Simulation summary

| Crystal | Symmetry | System | Functional | Result |
|---|---|---|---|---|
| ordered SrCaMgAs₀.₅P₁.₅ | Cm | under +0.75% shear between [001] and [010] | GGA-PBEsol | energy relative to the unstrained cell 0.171 meV/atom; shear stress 0.298 GPa |
| Ba₂CaIr₄Ge₄ | Cmcm | - | r²SCAN | volume 21.7 Å³/atom |